| formula | space group | theory | remark | total magnetic moment [μB per formula unit] |
|---|---|---|---|---|
| Hf4Fe4Au2Rh2AlIn3 | Fmm2 | HSE12s | another spin order may be lower | 11.82 |
| Cs2NaLiF4 | Amm2 | r2SCAN0 | - | 0.00 |
| LuAu2 | I4/mmm | r2SCAN | - | 0.00 |
| CoNi₂Sb₃ | R3̄c | LDA | - | 0.00 |
| CuPt-ordered InGaP2 | R3m | HSE06 | - | 0.00 |
| YMn₇O₁₂ | Im3̄ | r2SCAN | - | 28.0 |
| Co₇Pt₆ | R3̄m | r2SCAN | - | 16.13 |
| SrCaTe₂ | P3̄m1 | r2SCAN | - | 0.00 |
| ThPtInGe₂ | I4mm | r2SCAN+rVV10 | - | 0.00 |
| Li₂CoO₂ | P3̄m1 | r2SCAN+U | - | 0.00 |
| ZnSnF₄ | P2₁3 | r2SCAN | - | 0.00 |
| NaHoF₄ | C2 | r2SCAN | 4f moments left out | 0.00 |
| Mn₂Fe₄Al₃Sn₃ | Imm2 | HSE06 | another spin order may be lower | 16.51 |
| Fe₃CoPt₂ | P4/mmm | LDA | - | 10.40 |
| NaLiIrCl6 | P-31c | r2SCAN | - | 1.00 |
| Rh₂Pt | Fddd | PBEsol | - | 0.00 |
| MnAuNiAl | Pmmm | PBEsol | not the ground state | 3.34 |
| FeRh₂In | R3̄m | PBEsol | not the ground state | 0.00 |
| MnP-type FeAs | - | AM05 | not the ground state | 0.48 |
| 1T-HfTe₂ | P3̄m1 | rev-vdW-DF2 | - | 0.00 |
| Tl2U2O7 | C2/m | r2SCAN | - | 0.00 |
| HfCrSb2 | P-3m1 | WC | - | 0.00 |
| MnFe₄Si₃ | Cmcm | r2SCAN | - | 0.00 |
| Hf₂PtH₂ | I4/mmm | r2SCAN | - | 0.00 |
| La₃Pb₅ | Cmcm | r2SCAN | - | 0.00 |
| Sn₂Ge₅Si | I4̄ | HSEsol | - | 0.00 |
| MgPt₂Ni | C2/m | SOGGA | another spin order may be lower | 0.61 |
| BaIrTe₃ | Pc | r2SCAN | - | 0.00 |
| LaThRu₂ | Pm3̄m | r2SCAN+rVV10 | - | 0.00 |
| Mg₇NiO₈ | P4/mmm | OFR2 | other calculations of this phase find no net moment | 2.00 |
| La4Zr3O12 | R3 | r2SCAN | - | 0.00 |
| Sc(N₃)Cl₂ | P1̄ | r2SCAN+rVV10 | - | 0.00 |